Calculated properties

Crystal, Symmetry, Method, Remark, Result
FeNbSb, P-62m, r2SCAN, -, largest atomic moment 2.56 μB; magnetisation 0.00 T; size of the spin polarisation at Fermi level 0.00 %; lead of parallel spins over the best other order -11 meV per magnetic atom
Ni2O3, R-3c, r2SCAN+U, -, largest atomic moment 1.17 μB; magnetisation 0.51 T; size of the spin polarisation at Fermi level 100 %; lead of parallel spins over the best other order 47 meV per magnetic atom
Sc4Cu2O, I4/mmm, r2SCAN, the magnetic order is undecided, largest atomic moment 0.08 μB; magnetisation 0.08 T; size of the spin polarisation at Fermi level 30 %; lead of parallel spins over the best other order 1 meV per magnetic atom
CrMgF6, R-3, r2SCAN+U, -, largest atomic moment 1.64 μB; magnetisation 0.24 T; lead of parallel spins over the best other order 1 meV per magnetic atom